GeRb₂Te₄Zn (No. 121)
functional: PET-OMAD-S (machine-learned potential)
formation enthalpy: -0.56 eV per atom

GaNb₄Rh₅ (No. 47)
functional: DFT (r2SCAN)
gallium 4p occupation number per atom: 2.2
mean energy of the filled gallium 4p states measured from the Fermi level: -3.89 eV

Mg2TaVO6 (R3)
functional: r2SCAN+U
ΔE_hull: 32 meV atom⁻¹
crystallographic density Dx: 5.91 g/cm³
spin-orbit-corrected formation energy per atom: -2.991 eV per atom

ordered Mg₀.₂Cd₀.₈S (No. 160)
functional: r2SCAN+rVV10
root-mean-square displacement of Mg along one axis at 0 K: 0.061 Å
root-mean-square displacement of Cd along one axis at 0 K: 0.047 Å
root-mean-square displacement of S along one axis at 0 K: 0.054 Å